DFT results

Crystal & Space group & System & Method & Remark & Calculated VBM–CBM gap [eV] \\
\hline
Zr5AgIn3 & P63/mcm & - & r2SCAN meta-GGA & - & 0.0 \\
InAgNa2F6 & R3, No. 146 & - & HSE06 hybrid DFT & - & 4.1 \\
InNa2SbI5Br & P1, No. 1 & - & DSH & - & 2.1 \\
CaCs2ClI3 & Immm, No. 71 & - & HSE06 hybrid DFT & - & 5.1 \\
CaMn4O8 & P-1 & - & HSE06 hybrid DFT & - & 2.3 \\
PtHf2Se3Te3 & Cm, No. 8 & -1% uniaxial strain along [010] & rVV10 & - & 0.2 \\
Al2PbSr3Sb2O12 & Pn-3m, No. 224 & - & HSE06 hybrid DFT & - & 4.1 \\
BaPbGeO4 & P212121 & - & HSE06 hybrid DFT & - & 4.7 \\
BaAgSb & P63/mmc & - & PBE0 & doubtful: the k-mesh, or the interpolation on it, may be too coarse & 1.3 \\
RbK3N4F2 & Cm & at 5 GPa & r2SCAN meta-GGA & - & 0.0 \\
ZnBaH4 & I41/amd, No. 141 & - & r2SCAN meta-GGA & - & 2.4 \\
LaYPSe & R3m & - & r²SCAN+rVV10 & - & 0.0 \\